DFT results

LuNi4PbB in F-43m | r²SCAN | volume of the conventional unit cell (Z = 4): 415.2 Å³
HgZnSeTe in P3m1 | r²SCAN | volume of the conventional unit cell: 116.0 Å³ | number of formula units Z: 1
BaNbNO2 in P4mm | GGA-PBEsol | volume of the conventional unit cell (Z = 1): 70.89 Å³
Ba3YCr4(PO4)8 in C2 | r²SCAN+U | conventional cell volume: 1246 Å³ | number of atoms in the cell: 96 | volume per atom: 12.98 Å³
Ta2MoSi2 in P4/mbm | r²SCAN | cell volume (Z = 2): 151.8 Å³
MnP-type PdGe in Pnma | SevenNet-l3i5 (machine-learned potential) | unit cell volume (Z = 4): 133.7 Å³
Cr3VO6 in P-1 | r²SCAN+U | unit cell volume: 196.4 Å³ | number of formula units Z: 2
KCo2As2 in I4/mmm | r²SCAN+rVV10 | unit cell volume (10 atoms): 187.2 Å³
CoCu5 in C2/m | GGA-PBEsol | unit cell volume (Z = 2): 134.0 Å³ | volume per atom: 11.16 Å³
WAs in I4_1md | SCAN | cell volume: 126.8 Å³ | number of atoms in the cell: 8
alpha-FeSO4 | r²SCAN+U | unit cell volume: 279.1 Å³ | number of atoms in the cell: 24
Au2Ag3 in I4/mmm | EAM (force field) | cell volume V: 168.2 Å³ | number of atoms in the cell: 10 | volume per atom: 16.82 Å³
LiScO2 in I4_1/amd | MACE-MPA-0+D3(BJ) (machine-learned potential) | cell volume (Z = 4): 162.4 Å³ | volume per atom: 10.15 Å³
Ga2NSb in P-4m2 | GGA-PBEsol | unit-cell volume: 74.83 Å³ | number of atoms in the cell: 4 | volume per atom: 18.71 Å³
Cu2AuGe in Pmma | r²SCAN | unit cell volume (Z = 20): 1266 Å³
BiScO3 in R3c | GGA-PBEsol | volume of the unit cell (hexagonal axes): 405.4 Å³ | number of atoms in the cell: 30